Simulation summary

## AuNbS2 (P6_3/mmc, no. 194)
DFT (r2SCAN) results
field gradient Vzz (Nb): -5.96 ×10²¹ V/m²
field gradient's asymmetry (Nb): 0.00
quadrupole coupling size (Nb): 46.1 MHz
highest NQR line (Nb): 7.68 MHz
field gradient Vzz (S): 5.38 ×10²¹ V/m²
field gradient's asymmetry (S): 0.00

## Sr2FeN2 (C2/m, no. 12)
DFT (r2SCAN) results
energy above hull: 14 meV/atom
cohesive energy: 4.30 eV/atom
density: 4.70 g/cm³

## Tl2TiI2Br4 (I4/mmm, no. 139)
r2SCAN + spin-orbit coupling results
valence spin splitting: 0.00 meV
valence spin splitting coefficient α: 0.00 eV Å
conduction spin splitting: 0.00 meV
conduction spin splitting coefficient α: 0.00 eV Å

## YMn2P2 (I4/mmm, no. 139)
DFT (r2SCAN) results
unscreened plasma energy of free electrons: 2.42 eV
lowest plasmon: 18.22 eV
sunlight absorbed by an opaque piece: 48 %
daylight through a 10 nm film: 30 %
mean interband ε2 from 800 to 2500 nm: 32

## Pb5SSe3Te (R3m)
DFT (r2SCAN) results
lowest optical phonon at the zone centre (negative if imaginary): 18.96 cm⁻¹

## Sr2LaGaO5 (Fmmm, no. 69)
DFT (r2SCAN) results
mean Bader basin volume (Sr): 16.3 Å³
mean Bader basin volume (La): 17.8 Å³
mean Bader basin volume (Ga): 8.7 Å³
mean Bader basin volume (O): 14.6 Å³

## TiO2, Si_i diffusion, anatase, +4 charge state
DFT (r2SCAN) results
remark: this method missed its lab check
migration barrier (in all three dimensions): 1.72 eV

## Y3Zn9Sn2 (Immm, no. 71)
DFT (r2SCAN) results
plasma frequency: 3.97 eV
rms Fermi velocity: 5.82 ×10⁵ m/s
resistivity times mean free path: 19.7 ×10⁻¹⁶ Ω m²
lowest plasma frequency: 3.43 eV
highest plasma frequency: 4.70 eV
resistivity times mean free path along best axis: 15.0 ×10⁻¹⁶ Ω m²

## K3TmSb2 (Ibam), start: r²SCAN
G₀W₀@r2SCAN results
remark: 4f levels left out
least direct gap by G0W0 from r2SCAN: 2.15 eV
excess of the least direct gap over the band gap by G0W0 from r2SCAN: 0.00 eV

## CsKAu2Se2 (Amm2)
r2SCAN+rVV10 shifted to the HSE06 gap results
theoretical onset above band gap: 0.71 eV
onset of direct absorption at 10 per μm: 3.56 eV
direct absorption at 589 nm: 0.00 per μm
efficiency of an ideal solar cell 0.5 μm thick by direct absorption: 2.9 %

## C20H20F6O4PS12 (P-1, no. 2)
r2SCAN+rVV10 results
states at the Fermi level per eV per atom of its element (C 2p): 0.093
states at the Fermi level per eV per atom of its element (H 1s): 0.002
states at the Fermi level per eV per atom of its element (P 3p): 0.00
states at the Fermi level per eV per atom of its element (O 2p): 0.004
states at the Fermi level per eV per atom of its element (S 3p): 0.29
states at the Fermi level per eV per atom of its element (F 2p): 0.00

## Pd12PtSn3 (P4/mmm, no. 123)
DFT (r2SCAN) results
mean Bader charge (Pd): -0.20 e
mean Bader charge (Pt): -0.26 e
mean Bader charge (Sn): 0.89 e

## La2TiAu4O2 (I4/mmm, no. 139)
r2SCAN+rVV10 results
volume: 17.7 Å³/atom

## Ga2CrTe4 (P-3m1)
r2SCAN+rVV10 results
exfoliation energy: 18.3 meV/Å²

## Y4Ru2In5 (P2/m, no. 10)
DFT (r2SCAN) results
plasma frequency: 3.73 eV
rms Fermi velocity: 4.44 ×10⁵ m/s
resistivity times mean free path: 17.4 ×10⁻¹⁶ Ω m²
lowest plasma frequency: 2.78 eV
highest plasma frequency: 4.86 eV
resistivity times mean free path along best axis: 10.8 ×10⁻¹⁶ Ω m²

## Mg8Ru (I4/mmm, no. 139)
DFT (r2SCAN) results
field gradient Vzz (Ru): -0.36 ×10²¹ V/m²
field gradient's asymmetry (Ru): 0.00
quadrupole coupling size (Ru): 3.96 MHz
highest NQR line (Ru): 1.19 MHz

## SrS(100) [Fm-3m]/AuI(001) [P4_2/ncm] stack
r2SCAN+rVV10 with HSE06 band edges results
valence offset (film less substrate): -0.113 eV
conduction offset (film less substrate): 1.20 eV

## La2Pd3PtGa2 (P3m1, no. 156)
DFT (r2SCAN) results
bulk modulus: 96 GPa

## beta-Ga2O3 (C2/m, no. 12), electrons in the conduction band
r2SCAN + spin-orbit coupling results
Seebeck coefficient at 600 K (doping 1e+18 per cm³): -412 μV/K
Seebeck coefficient at 600 K (doping 1e+19 per cm³): -221 μV/K
Seebeck coefficient at 600 K (doping 1e+20 per cm³): -74 μV/K

## AlV3O9 (C2/c, no. 15), point defect Al_V, site 4e at 0 0.49 0.25
r2SCAN with HSE06 band edges results
remark: further charges may be stable
emission width at 300 K (electron capture at charge +1): 0.77 eV

## Cu5FeO8 (F-43m, no. 216)
r2SCAN+U results
volume: 10.0 Å³/atom

## Ti4CoIn3 (P4/mmm, no. 123)
DFT (r2SCAN) results
volume: 17.6 Å³/atom

## HfZrMoPd (F-43m, no. 216)
DFT (r2SCAN) results
permittivity at 633 nm (ε1): -5.8
permittivity at 633 nm (ε2): 21

## hexagonal BaZrSe3 (P6_3/mmc, no. 194), electrons in the conduction band
HSE06 + spin-orbit coupling results
highest power factor over relaxation time (with a coefficient of at least 100 microvolt per K, 300 K): 1.5 ×10¹⁰ W/(m K² s)
highest power factor over relaxation time (with a coefficient of at least 100 microvolt per K, 600 K): 7.2 ×10¹⁰ W/(m K² s)